r2SCAN+rVV10 predicts that C20H14O4 (space group P-1) has a mean Bader effective charge QB of C of 0.20 e, a mean Bader effective charge QB of H of 0.06 e and a mean Bader effective charge QB of O of -1.19 e.

DFT (r2SCAN) predicts that CuMg(SeO3)2 (space group C2/m) has an electron mass parallel to the b-axis of 2.7 mₑ.

DFT (r2SCAN) predicts that Ti5Sb3S (space group #193) has a plasma frequency of 2.45 eV, a Fermi velocity vF (rms) of 2.61 ×10⁵ m/s, a ρλ of 22.5 ×10⁻¹⁶ Ω m², a lowest free-carrier plasma energy of 2.12 eV, a highest plasma frequency ωp in any direction of 3.01 eV and a product of bulk resistivity and mean free path (ρ0λ) along the optimal axis of 15.5 ×10⁻¹⁶ Ω m².

DFT (r2SCAN) gives CaZnSiO4·H2O (space group Cc) an elastic shear modulus of 46.5 GPa, a Young's modulus (Y) of 120 GPa, a Poisson's coefficient ν of 0.29, a ρ of 3.35 g/cm3, a bulk modulus of 95.2 GPa and a universal elastic anisotropy (AU) of 0.27. In experiments on CaZnSiO4·H2O (Cc), the density is 3.3 g/cm³ (clinohedrite, single crystal).

r2SCAN with HSE06 band edges gives S on Si's site in Ag2BeSiS4 (space group I-4) a charge-state transition level (2+/+) referenced to the VBM of 0.24 eV, a charge-state transition level (2+/+) under the CBM of 3.14 eV, a charge-state transition level (+/0) referenced to the VBM of 0.96 eV, a charge-state transition level (+/0) under the CBM of 2.42 eV, a charge-state transition level (0/-) referenced to the VBM of 1.53 eV and a charge-state transition level (0/-) under the CBM of 1.85 eV.

r2SCAN+U predicts that NiFe5(PO4)6 (space group P1) has a shortest P–O bond length of 1.50 angstrom, a shortest Fe–O bond length of 1.89 angstrom and a shortest Ni–O bond length of 1.90 angstrom.

DFT (LDA) predicts that CaBi2O4 (space group #12) has a median energy of optical excitations of 6.206 eV.

hybrid DFT (HSE06) predicts that wurtzite AlP (space group P63mc) (at 2 GPa) has a theoretical bandgap energy of 2.69 eV. Measurements on AlP (F-43m) at ambient pressure find a band gap of 2.45 eV (300 K).

PBEsol+DMFT at 600 K with a fixed double counting, paramagnetic gives Rh2Al9 (space group #14) a DMFT gap in the paramagnetic phase of 0.0 eV, a DMFT quasiparticle mass enhancement m*/mb of 1.01, an electronic specific heat coefficient γ per formula unit from dynamical mean-field theory of 6.4 mJ/(mol K²), a largest unscreened (instantaneous) local moment along one axis within DMFT of 1.09 Bohr magnetons and a max. long-lived local moment mz (DMFT, PM phase) of 0.00 Bohr magnetons.

DFT (r2SCAN) gives Pd5Cu2Au (space group I4/mmm) (remark: metallic, and in good metals electrons carry most of the heat) a ratio of bulk modulus to shear modulus of 3.58, a longitudinal sound velocity vL of 4.43 km/s, a vt of 2.00 km/s, a Debye sound velocity vD of 2.26 km/s, a Debye temp. of 276 K and a minimum lattice contribution to the thermal conductivity of 0.79 W/m-K.

DFT (r2SCAN) gives Sr2Au6GaSn (space group #59) a density of states at the Fermi energy including spin-orbit interaction of 0.36 per eV per atom.

r2SCAN+rVV10 predicts that SrCa2InN (space group #123) has a shortest Ca–N bond length of 2.45 angstrom, a shortest Sr–N bond length of 2.66 angstrom and a shortest Sr–In bond length of 3.46 angstrom.

DFT (r2SCAN) gives Ti6GeBi2 (space group #189) a magnitude of e²qQ/h at the Bi site of 102 MHz and a highest NQR transition frequency for Bi of 17.0 MHz.

DFT (r2SCAN) gives FeNi5Pd6 (space group P2/m) a Fe 3d PDOS per atom integrated over occupied states of 6.4, an occupied Fe 3d band center relative to the Fermi level of -3.88 eV, a Ni 3d PDOS per atom integrated over occupied states of 8.7, an occupied Ni 3d band center relative to the Fermi level of -1.95 eV, a Pd 4d PDOS per atom integrated over occupied states of 9.3 and an occupied Pd 4d band center relative to the Fermi level of -3.32 eV.

DFT (r2SCAN) gives Y3NiIr (space group #12) a density of states at the Fermi energy including spin-orbit interaction of 0.81 per eV per atom and an atomisation energy per atom including spin-orbit effects of 5.21 eV/atom.

r2SCAN+U predicts that CaCoGe2O6 (space group C2/c) has a bulk modulus of 109 GPa.

r2SCAN+rVV10 gives a-Se95As5 (remark: a learned potential made the glass) a harmonic phonon specific heat at 100 K of 0.231 kJ/(kg K), a harmonic phonon specific heat at 150 K of 0.269 kJ/(kg K), a harmonic phonon specific heat at 200 K of 0.287 kJ/(kg K), a harmonic phonon specific heat at 250 K of 0.297 kJ/(kg K), a harmonic phonon specific heat at room temperature of 0.303 kJ/(kg K) and a harmonic phonon specific heat at 400 K of 0.308 kJ/(kg K).

DFT (r2SCAN) gives a Cr3Ir(111) slab (space group #223) (outermost layer 3 Cr, subsurface Ir and, on the other side, outermost layer Ir, subsurface 3 Cr) an average surface energy of the two slab faces of 2.49 J m⁻² and a mean tensile surface stress averaged over in-plane directions of -0.1 N/m.

DFT (r2SCAN) predicts that Y3ZrO (space group #221) has a Vzz at the O nucleus of -1.34 ×10²¹ V/m², an O quadrupolar asymmetry parameter ηQ of 0.00, a magnitude of e²qQ/h at the O site of 0.827 MHz and a highest NQR transition frequency for O of 0.248 MHz.

hybrid DFT (HSE06) predicts that YRh2Ga2 (space group P4/nmm) has a theoretical bandgap energy of 0.00 eV.

DFT (r2SCAN) predicts that Ta2NiSi (space group Amm2) has a V/N of 14.7 Å³/atom.

r2SCAN+rVV10 gives Bi2O2(C4O4) (space group #12) a formation energy of -0.90 eV/atom.

DFT (r2SCAN) gives BiTa3(PO4)6 (space group R3) a ⟨V_Bader⟩(Bi) of 17.4 Å³, a ⟨V_Bader⟩(Ta) of 9.0 Å³, a ⟨V_Bader⟩(P) of 2.8 Å³ and a ⟨V_Bader⟩(O) of 16.7 Å³.

DFT (r2SCAN) predicts that PdIn6Ga2O8 (space group #225) has a Vzz at the O nucleus of 5.49 ×10²¹ V/m², an O quadrupolar asymmetry parameter ηQ of 0.00, a magnitude of e²qQ/h at the O site of 3.40 MHz and a highest NQR transition frequency for O of 1.02 MHz.

DFT (r2SCAN) predicts that EuPaIr2 (space group #59) has a Vzz at the Eu nucleus of 12.8 ×10²¹ V/m², a Eu quadrupolar asymmetry parameter ηQ of 0.32, a magnitude of e²qQ/h at the Eu site of 279 MHz and a highest NQR transition frequency for Eu of 82.1 MHz.

hybrid DFT (HSE06) gives CsAu(SeO4)2 (space group C2/m) a theoretical minimum direct band gap of 3.19 eV, a theoretical band-gap energy (incl. SOC) of 3.27 eV and a theoretical lowest direct bandgap including spin-orbit interaction of 3.27 eV.

DFT (r2SCAN) gives sillenite Bi12GeO20 a largest electro-optic tensor element rij of 3.61 pm/V, a maximum electro-optic figure of merit n³r of 49.0 pm/V, a largest electro-optic n³r normalised to the permittivity along the field of 1.31 pm/V and an index of refraction of 2.384. In experiments on Bi12GeO20 (I23), the refractive index is 2.54 (single crystal, at 660 nm).

DFT (r2SCAN) gives RbK2PtO2 (space group #58) an effective hole mass parallel to b of 9.0 mₑ, a mh* along a of 11 mₑ and a mh* (∥ c) of 11 mₑ.

DFT (r2SCAN) predicts that Ti4Mo3Ir (space group Pmmm) has a bulk modulus of 198 GPa.

DFT (r2SCAN) predicts that SrAgIn2 (space group #160) has an optical reflectivity R at 450 nm of 49 %, an optical reflectivity R at 550 nm of 50 %, an optical reflectivity R at 633 nm of 55 % and an optical reflectivity R at 650 nm of 57 %.

r2SCAN+rVV10 gives Ge4Te3Se (space group P2/c) a Vzz at the Se nucleus of 4.09 ×10²¹ V/m² and a Se quadrupolar asymmetry parameter ηQ of 0.03.

r2SCAN + SOC predicts that C25H32N2O7 (space group P1) has a VB spin splitting of 0.00 meV and a SOC-induced conduction-band spin splitting of 0.00 meV.